compound  space group  functional  result
Ba<sub>3</sub>Ga<sub>2</sub>Sn<sub>4</sub>  C2/m, #12  r2SCAN  E above hull 28 meV per atom; cohesive energy 3.41 eV per atom; total DOS at the Fermi energy 0.13 per eV per atom; unenhanced Sommerfeld coefficient γ 2.70 mJ/(mol K²); volumetric mass density 5.85 g/cc; SOC-corrected formation energy -0.655 eV per atom
BaCa<sub>4</sub>Mg<sub>2</sub>  Cmmm, #65  r2SCAN  E above hull 94 meV per atom; cohesive energy 1.93 eV per atom; total DOS at the Fermi energy 1.11 per eV per atom; unenhanced Sommerfeld coefficient γ 18.27 mJ/(mol K²); volumetric mass density 1.95 g/cc
Y<sub>2</sub>Rh<sub>3</sub>Zn  R-3m, #166  r2SCAN  E above hull 0.0 meV per atom; cohesive energy 5.11 eV per atom; total DOS at the Fermi energy 0.60 per eV per atom; unenhanced Sommerfeld coefficient γ 8.52 mJ/(mol K²); volumetric mass density 8.68 g/cc
La2Ni4Ge3P  P-4m2  r2SCAN  E above hull 47 meV per atom; cohesive energy 4.91 eV per atom; total DOS at the Fermi energy 0.60 per eV per atom; unenhanced Sommerfeld coefficient γ 14.1 mJ/(mol K²); volumetric mass density 7.56 g/cc
La<sub>2</sub>PdZn  P2<sub>1</sub>/m, #11  r2SCAN  E above hull 29 meV per atom; cohesive energy 3.92 eV per atom; total DOS at the Fermi energy 0.81 per eV per atom; unenhanced Sommerfeld coefficient γ 7.68 mJ/(mol K²); volumetric mass density 7.00 g/cc
Mg17Al11Sn  Cm  r2SCAN  E above hull 28 meV per atom; cohesive energy 2.49 eV per atom; total DOS at the Fermi energy 0.31 per eV per atom; unenhanced Sommerfeld coefficient γ 21.5 mJ/(mol K²); volumetric mass density 2.37 g/cc; SOC-corrected formation energy -0.015 eV per atom
Ti<sub>5</sub>Mn<sub>3</sub>  P4/mmm, #123  r2SCAN  E above hull 24 meV per atom; cohesive energy 4.21 eV per atom; total DOS at the Fermi energy 0.70 per eV per atom; unenhanced Sommerfeld coefficient γ 13.28 mJ/(mol K²); volumetric mass density 5.81 g/cc
Ta<sub>4</sub>WIr<sub>5</sub>  P4/mmm, #123  r2SCAN  E above hull 39 meV per atom; cohesive energy 8.11 eV per atom; total DOS at the Fermi energy 0.67 per eV per atom; unenhanced Sommerfeld coefficient γ 15.7 mJ/(mol K²); volumetric mass density 19.86 g/cc; SOC-corrected formation energy -0.572 eV per atom
ScHf3Se8  C2/m  r2SCAN+rVV10  E above hull 55 meV per atom; cohesive energy 5.34 eV per atom; total DOS at the Fermi energy 0.26 per eV per atom; unenhanced Sommerfeld coefficient γ 7.4 mJ/(mol K²); volumetric mass density 6.60 g/cc; SOC-corrected formation energy -1.520 eV per atom
HfCrZn<sub>11</sub>  C2/m, #12  r2SCAN  E above hull 62 meV per atom; cohesive energy 2.07 eV per atom; total DOS at the Fermi energy 0.25 per eV per atom; unenhanced Sommerfeld coefficient γ 7.8 mJ/(mol K²); volumetric mass density 8.24 g/cc; SOC-corrected formation energy -0.068 eV per atom
AgGa<sub>4</sub>Sn  C2/m, #12  r2SCAN  E above hull 132 meV per atom; cohesive energy 2.79 eV per atom; total DOS at the Fermi energy 0.35 per eV per atom; unenhanced Sommerfeld coefficient γ 4.98 mJ/(mol K²); volumetric mass density 6.74 g/cc; SOC-corrected formation energy 0.128 eV per atom
LaCuSi  P6<sub>3</sub>/mmc, #194  r2SCAN  E above hull 0.0 meV per atom; cohesive energy 4.83 eV per atom; total DOS at the Fermi energy 0.29 per eV per atom; unenhanced Sommerfeld coefficient γ 2.07 mJ/(mol K²); volumetric mass density 5.93 g/cc